compound & symmetry & theory & result \\
\hline
tetraphosphorus hexasulfide & P2$_{1}$/m & r2SCAN+D4 & unit cell volume 477.0 Å³; number of formula units Z 2; volume per atom 23.85 Å³ \\
LaTiSc$_{2}$O$_{6}$ (lanthanum titanium scandium oxide) & R32 & MACE-MPA-0 (machine-learned potential) & unit-cell volume (hexagonal axes) 378.0 Å³; number of atoms in the cell 30; volume per atom 12.60 Å³ \\
Cs$_{2}$BiSb (cesium bismuth antimonide) & P2$_{1}$2$_{1}$2$_{1}$ & r2SCAN & unit cell volume (Z = 4) 800.2 Å³; volume per atom 50.01 Å³ \\
M'-type yttrium tantalate & - & r2SCAN & volume of the unit cell 147.7 Å³; number of formula units Z 2 \\
La$_{2}$Cu$_{3}$O$_{2}$ (lanthanum copper oxide) & P$\bar{3}$m1 & r2SCAN & unit cell volume (Z = 1) 122.8 Å³ \\
titanium sesquioxide & C2/c & r2SCAN+U & volume of the conventional unit cell 216.8 Å³; number of atoms in the cell 20 \\
RhPdSi (rhodium palladium silicide) & F$\bar{4}$3m & r2SCAN & unit cell volume (12 atoms) 176.8 Å³; volume per atom 14.73 Å³ \\
BaSrCuGe3 & Fmmm & r2SCAN & cell volume (48 atoms) 1216 Å³; volume per atom 25.34 Å³ \\
CuRhO2 & P63/mmc & r2SCAN & cell volume V 93.60 Å³; number of atoms in the cell 8 \\
As$_{2}$Ba$_{3}$Sb & P$\bar{6}$2m & r2SCAN & unit cell volume (Z = 2) 466.9 Å³ \\
InAlO$_{3}$ (indium aluminum oxide) & R3c & PET-OMAD-S (machine-learned potential) & conventional cell volume (hexagonal axes) 306.5 Å³; number of atoms in the cell 30 \\
AsS$_{2}$Y$_{3}$ & Immm & PBEsol & conventional cell volume (12 atoms) 258.1 Å³ \\
intermetallic Fe$_{3}$Co$_{5}$Pd$_{2}$ & P3m1 & PET-OMat-S (machine-learned potential) & volume of the conventional unit cell (10 atoms) 121.4 Å³ \\
rock salt gallium(II) telluride & Fm$\bar{3}$m & PBEsol & unit cell volume (Z = 4) 195.2 Å³ \\
intermetallic Ni$_{5}$Tl & Cmmm & BLYP & cell volume 160.2 Å³; number of atoms in the cell 12 \\
NbReSSe$_{3}$ & P3m1 & rVV10 & unit cell volume 126.8 Å³; number of formula units Z 1 \\
HfZr$_{3}$O$_{8}$ (hafnium zirconium oxide) & C222 & r2SCAN+D3(BJ)-ATM & unit cell volume 341.0 Å³; number of formula units Z 2 \\
CaMn$_{2}$Ge$_{2}$ (calcium manganese germanide) & I4/mmm & PBEsol & volume of the conventional unit cell (Z = 2) 167.9 Å³; volume per atom 16.79 Å³ \\
ScRbO2 & P63/mmc & MS0 & unit cell volume (8 atoms) 134.2 Å³; volume per atom 16.78 Å³ \\
diamond (carbon) & - & PBE & volume of the conventional unit cell 45.77 Å³; number of atoms in the cell 8 \\
intermetallic Np$_{2}$Rh$_{2}$In & P4/mbm & PET-OMat-S (machine-learned potential) & cell volume (10 atoms) 208.8 Å³; volume per atom 20.88 Å³ \\
BaZnP2Se6 & P21 & PBEsol & unit cell volume (Z = 2) 556.4 Å³; volume per atom 27.82 Å³ \\
Cu$_{3}$S$_{2}$TaTe$_{2}$ & Cmm2 & r2SCAN & cell volume V (Z = 2) 376.6 Å³; volume per atom 23.54 Å³ \\
PbSnO3 & Pnma & SevenNet-l3i5 (machine-learned potential) & unit cell volume 281.2 Å³; number of atoms in the cell 20; volume per atom 14.06 Å³ \\